Calculations on monoclinic CaBi2S2O2 (Cm) with TASK yield an electron effective mass of 0.75 m_e. With DFT (r2SCAN), we obtain for orthorhombic Ca2RhIrGe4 (Amm2) a reflectivity at 450 nm of 40 %, a reflectivity at 550 nm of 43 %, a reflectivity at 633 nm of 46 % and a reflectivity at 650 nm of 47 %. With r2SCAN+U, we obtain for tetragonal BiNiPtO6 (P42nm) a V/N of 11.6 Å^3/atom. With r2SCAN + SOC, we obtain for conduction-band electrons in orthorhombic HgCdS2 (Pmn21) (remark: The undoped crystal's own electrons and holes change the coefficient by 10 μV/K or more up to 10¹⁸ per cm³ at 900 K, and the second set's often at heavier doping and lower temperature too. Those values hang on the gap, and on giving electrons and holes the same relaxation time. r2SCAN usually makes a gap too narrow. HSE06 gives these bands a gap of 1.25 eV) a S (600 K, doping 1e+18 cm⁻³) of -288 uV/K and a S (600 K, doping 1e+19 cm⁻³) of -124 uV/K. Calculations on CuSn(PO4)2 (P21/m) with r2SCAN+U yield an average volume of copper atoms by Bader partitioning of 9.9 Å³, an average volume of tin atoms by Bader partitioning of 10.1 Å³, an average volume of phosphorus atoms by Bader partitioning of 2.8 Å³ and an average volume of oxygen atoms by Bader partitioning of 14.7 Å³. Calculations on bilayer VAgP2S6 with r2SCAN+rVV10 yield a normal stiffness of 48.9 GPa/nm, an interlayer shear stiffness of 11.6 GPa/nm and an interlayer gap d_gap (nucleus to nucleus) of 2.823 angstrom. With hybrid DFT (HSE06), we obtain for the hexagonal Zr2TiAl3(10-10) surface (P63/mmc) (14.0 Å slab) a computed band-gap energy of 0.00 eV. With r2SCAN+U, we obtain for triclinic AgFeV2O7 (P-1) (remark: without LO-TO splitting) a highest Γ-point phonon frequency of 970 cm⁻¹. With DFT (r2SCAN), we obtain for amorphous Fe52P22Co18B8 (remark: a learned potential made the glass) a density d of 7.05 g/cm3. Calculations on Y4TiRh5 (P4/mmm) with DFT (r2SCAN) yield a dNN(Ti–Rh) of 2.72 angstrom and a dNN(Y–Rh) of 2.91 angstrom. With DFT (r2SCAN), we obtain for orthorhombic La2Pd6GaB (Pmmn) a computed band-gap energy of 0.00 eV. With DFT (r2SCAN), we obtain for tetragonal TaFe2Pt (I-4m2) a L* of 78, a redness (a*) of 2, a b* of -2 and a C* of 3.